Simulation summary

Calculations on monoclinic CaCoTeO$_6$ (space group #5) with HSE06 yield an ε$_{inf}$ of 4.34, a refractive index (RI) of 2.08, a birefringence of 0.450, a R (below E$_g$) of 0.123 and an electronic polarisability of 13.8 Å³ per formula unit.

Calculations on cubic Cs$_2$PdCdH$_6$ (space group #225) with HSE06 yield a theoretical minimum vertical gap between the valence and conduction bands of 1.98 eV and a bandgap calculated with spin–orbit coupling (SOC) of 1.92 eV.

With r2SCAN, we obtain for cubic Mo$_3$Zn$_3$C (space group #227) an atomic volume of 12.9 A^3/atom.

Calculations on h-Fe$_3$O$_4$ (space group #63) (double counting: fixed, bands: pbesol, kelvin: 600) with PBEsol+DMFT at 600 K with a fixed double counting, paramagnetic yield a DMFT-calculated electronic gap of the paramagnet of 0.0 eV, a maximum persistent local magnetic moment along one axis in the paramagnetic state (DMFT) of 4.02 μB and a largest instantaneous local magnetic moment along one axis from DMFT of 4.09 μB.

Calculations on trigonal Nb$_3$V$_8$Sb (space group #156) with r2SCAN yield a Nb 4d orbital occupancy per atom of 4.4, a niobium 4d band centre (filled states only, Fermi level at zero) of -1.71 eV, a V 3d orbital occupancy per atom of 4.0, a vanadium 3d band centre (filled states only, Fermi level at zero) of -1.42 eV, a Sb 5s orbital occupancy per atom of 1.5 and an antimony 5s band centre (filled states only, Fermi level at zero) of -10.82 eV.

With r2SCAN, we obtain for tetragonal ZrPd$_{14}$Ag (space group #123) a volume-normalized absorption cross section of a small nanosphere in water (400–700 nm) of 15 μm²/μm³ and a volume-normalized absorption cross section of a small nanosphere in water (700–1350 nm) of 3.5 μm²/μm³.

With HSE06, we obtain for CaAuGa6 (space group P4/mmm) (at 20 GPa) a DOS within ~0.2 eV of E$_F$ of 0.104 states/eV per atom.

With TASK, we obtain for CaMg5P4 (space group P-3m1) a theoretical band gap of 2.32 eV.